First-principles data

formula; symmetry; case; theory; remark; result
Tutton salt Rb2Zn(SeO4)2·6H2O; -; -; r2SCAN; -; "distance to the convex hull 0.0 meV atom⁻¹; cohesion energy 3.62 eV atom⁻¹; density 2.91 g/cc"
rhombohedral Hf3W2Tc4Zn; R3m, no. 160; -; r2SCAN; the magnetic order is undecided; "maximum local moment m_max 0.14 Bohr magnetons; volume magnetization μ_0M 0.01 T; Fermi-level spin polarization magnitude 1 %"
NiRh2Sn4; C2/m; -; r2SCAN; -; mean atomic volume 19.4 Å^3/atom
alpha-copper diarsenate; -; -; r2SCAN; -; total magnetic moment per atom 0.00 μ_B/atom
orthorhombic Li3Cu; Pmm2, no. 25; -; r2SCAN+D4; -; "mean density of states in a window of roughly ±0.2 eV centred on E_F 0.368 states/eV per atom; average electron speed at the Fermi level 7.675 10⁵ m/s"
rhombohedral Rb2Mg(TeO3)2; R-3m, no. 166; -; HSE06; -; computed E_g 5.13 eV
Cu2MoTe4; I-42m; -; r2SCAN + spin-orbit coupling; The undoped crystal's own electrons and holes change the coefficient by 10 μV/K or more up to 10¹⁹ per cm³ at 600 K and up to 10²⁰ at 900 K, and the second set's often at heavier doping and lower temperature too. Those values hang on the gap, and on giving electrons and holes the same relaxation time. r2SCAN usually makes a gap too narrow. HSE06 gives these bands a gap of 0.71 eV; "Seebeck coefficient S of the undoped material at 300 K 293 μV/K; Seebeck coefficient S of the undoped material at 600 K 174 μV/K; Seebeck coefficient S of the undoped material at 900 K 141 μV/K"
Hf2TiS5Se; Cm; sheet, 2 layers; rVV10; -; conduction band minimum below the vacuum level 5.63 eV
tetragonal ordered Mg0.6Zn0.4Se; I-4m2, no. 119; +1% uniaxial strain along [110]; r2SCAN; without LO-TO splitting; highest Γ-point phonon frequency 343 cm^-1
monoclinic AlGa7Ge4O20; P2, no. 3; -; r2SCAN; -; "onset of the high-absorption region (α ≥ 10/μm) 5.112 eV; optical reflectance for 589 nm light 8.306 %; index of refraction at 589 nm 1.810; extinction coefficient k at 589 nm 0.000; index of refraction at 193 nm 2.035; extinction coefficient k at 193 nm 0.396"
PmBiPa2O8; Pmmm; -; r2SCAN; -; formation energy per atom -3.39 eV atom⁻¹
HgMnI2; R-3m; -; r2SCAN+U+rVV10; -; m_n* parallel to the (001) plane 0.77 m0
amorphous Y40O60; -; C dopant on an Y site, mean over sites; HSE06; "this method failed its lab check; a learned potential made the glass"; "(0/+) level relative to the valence band maximum 4.48 eV; donor ionization energy (0/+) 0.68 eV; acceptor ionization energy (-/0) 2.36 eV; (-/0) level's depth below the conduction band minimum 2.80 eV; (-/+) level relative to the valence band maximum 3.42 eV; (-/+) level's depth below the conduction band minimum 1.74 eV"
orthorhombic ordered MgSe0.8S0.2; Immm, no. 71; -; r2SCAN; without LO-TO splitting; highest Γ-point phonon frequency 319 cm^-1
triclinic C22H18CuLu2N2O18; P-1, no. 2; (01-1) face, top layer H (out of CH), then 3 H (out of CH4), C, CH (out of CH4), C (out of CH) and H; r2SCAN+rVV10; -; outward displacement of the outermost H atoms relative to the slab centre -0.05 angstrom
SrGaAlS4; P4/nbm; holes; r2SCAN + spin-orbit coupling; -; "absolute Seebeck coefficient S(T = 600 K) at doping level N = 1e+18 cm⁻³ 720 μV/K; absolute Seebeck coefficient S(T = 600 K) at doping level N = 1e+19 cm⁻³ 521 μV/K; absolute Seebeck coefficient S(T = 600 K) at doping level N = 1e+20 cm⁻³ 323 μV/K; absolute Seebeck coefficient S(T = 600 K) at doping level N = 1e+21 cm⁻³ 132 μV/K"
trigonal Ba3Mg2Cu2Sb4; P-3m1, no. 164; -; r2SCAN+rVV10; -; "m_n* parallel to the (001) plane 0.62 m0; effective electron mass in the c direction 1.4 m0"
hexagonal LaPtCu; P-6m2, no. 187; -; r2SCAN; -; Fermi-level density of states 0.57 per eV per atom
tetragonal LaMg2Ru3Si3; P4/nmm, no. 129; -; r2SCAN; -; total magnetic moment per atom 0.00 μ_B/atom
orthorhombic Sc2SnO; Pnma, no. 62; 119Sn Mössbauer spectrum; r2SCAN; -; "Sn IS vs. CaSnO3 or SnO2 1.92 mm/s; Mössbauer quadrupole splitting of tin -2.00 mm/s; EFG tensor eigenvalue V_zz for Sn 21.5 ×10²¹ V/m²; Sn-site field-gradient asymmetry parameter 0.87"
LiAg2AsO4; I-4; -; r2SCAN; -; "distance to the convex hull 16 meV atom⁻¹; cohesion energy 3.88 eV atom⁻¹; density 5.69 g/cc"
triclinic C14H14Cl2N2OZn; P-1, no. 2; at 1 GPa; r2SCAN; doubtful; directionally averaged hole effective mass (harmonic mean) 1.801 m0
ferroelectric lithium metatantalate; -; Tc dopant on a Ta site; the study of a defect (r2SCAN, against HSE06's band edges); -; mid-gap defect formation energy in the most favourable chemical-potential limit 0.56 eV
orthorhombic LaPdZn2Al; Imm2, no. 44; -; r2SCAN; -; "lightness (L*) 81; CIELAB a* -1; b* value 1; chroma C* 2"